Calculated properties

InGa3Te2Se2 (No. 8), nanosheet, 2 monolayers; r²SCAN+D3(BJ) (remark: doubtful); surface ionization energy 5.5 eV
CaMn2P2 (No. 164), (0001) facet, top layer half a plane of Ca, then P, from the bulk band edges; DFT-r2SCAN (remark: The ionisation energy lies outside the usual range, so it may be wrong); surface ionization energy 1.7 eV
m-lanthanum niobate, (010) facet, top layer 2 O, then La, from the bulk band edges; DFT-r2SCAN; surface ionization energy 7.2 eV
lanthanum yttrium sulfide (LaYS3) (No. 11), (010) facet, 11.9 Å thin film; r²SCAN+SOC; surface ionization energy 5.5 eV
CdZn4Te5 (I-4), (100) surface, 4.9 Å film; HISS+SOC; surface ionization energy 6.0 eV
Y4MgV3O12 (No. 2), (001) facet, top layer 0.5 O (out of 2 O), then Y2O2, 2 O and 2 V, from the bulk band edges; DFT-HSE06; surface ionization energy 4.9 eV
Ag2In2Te3S (C2), (001) surface, ending in Te over In, from the bulk band edges; DFT-HSE06; surface ionization energy 5.7 eV
Cs3Au2Br (No. 123), (101) facet, 8.0 Å thin film; r²SCAN+D3(BJ); surface ionization energy 3.2 eV